## wurtzite MgO (P63mc)
GGA-PBE results
cell volume (Z = 2): 50.14 Å³

## BeZn₃SeTe₂S (Pmm2, No. 25)
r2SCAN meta-GGA results
unit cell volume (Z = 1): 185.9 Å³

## In₃GaAlSb₅ (Imm2, No. 44)
HSE06 hybrid DFT results
unit-cell volume: 651.9 Å³
number of formula units Z: 2

## Y₃ZrRh₄ (P4/mmm, No. 123)
r2SCAN meta-GGA results
unit cell volume (8 atoms): 155.5 Å³